First-principles data

We ran r2SCAN+rVV10 with HSE06 band edges on R-3m Sb2Te2Se(0001) on F-43m CdSe(111)A and found that its E_v(film) - E_v(substrate) is 0.320 eV and its E_c(film) - E_c(substrate) is -0.863 eV. We ran r2SCAN+rVV10 with HSE06 band edges on Pnma Bi2S3(100) on Pnma GdGaO3(001) (remark: 4f levels left out) and found that its E_v(film) - E_v(substrate) is 1.37 eV.